Calculations on Ba$_4$FeGa$_2$S$_6$F$_4$ in Pnma with DFT-r2SCAN yield an energy above hull of 0.0 meV/atom, a cohesive energy of 4.76 eV/atom and a density of 4.59 g/cm³. With r²SCAN+U, we obtain for KV(CO$_3$)$_2$ in P$\bar{1}$ an energy above hull of 0.0 meV/atom and a density of 2.86 g/cm³. With DFT-r2SCAN, we obtain for CaBiSbO$_6$ in P$\bar{3}$1c an energy above hull of 40 meV/atom, a cohesive energy of 4.43 eV/atom, a density of 6.13 g/cm³ and a formation energy with spin-orbit coupling of -1.715 eV/atom. Calculations on Na$_6$Si$_2$S$_7$ in C2/c with DFT-r2SCAN yield an energy above hull of 0.0 meV/atom, a cohesive energy of 3.68 eV/atom and a density of 2.07 g/cm³. With r²SCAN+U, we obtain for CuCd(SeO$_3$)$_2$ in P2$_1$/c an energy above hull of 0.0 meV/atom and a density of 5.00 g/cm³. Calculations on Fr$_3$Rb$_2$Br$_5$ in C2/m with r²SCAN+rVV10 yield an energy above hull of 41 meV/atom, a density of 4.50 g/cm³ and a formation energy with spin-orbit coupling of -1.947 eV/atom. With r²SCAN+rVV10, we obtain for C$_{14}$H$_{20}$N$_2$O$_{10}$ in P$\bar{1}$ an energy above hull of 168 meV/atom, a cohesive energy of 4.74 eV/atom and a density of 1.63 g/cm³. Calculations on KNa$_2$CrH$_6$ in P2$_1$/c with DFT-r2SCAN yield an energy above hull of 36 meV/atom, a cohesive energy of 2.30 eV/atom and a density of 1.85 g/cm³. With r²SCAN+rVV10, we obtain for K$_2$PrBr$_5$ in Pnma (remark: 4f levels left out) an energy above hull of 0.0 meV/atom and a density of 4.07 g/cm³. With DFT-r2SCAN, we obtain for Li$_8$CeO$_6$ in R$\bar{3}$ an energy above hull of 16 meV/atom, a cohesive energy of 4.56 eV/atom and a density of 3.35 g/cm³. Calculations on Rb$_2$LiAl$_3$H$_{12}$ in R$\bar{3}$m with DFT-r2SCAN yield an energy above hull of 1 meV/atom, a cohesive energy of 2.59 eV/atom and a density of 2.17 g/cm³. Calculations on AgIn(SO4)2 in R-3 with DFT-r2SCAN yield an energy above hull of 14 meV/atom, a cohesive energy of 4.23 eV/atom and a density of 4.67 g/cm³.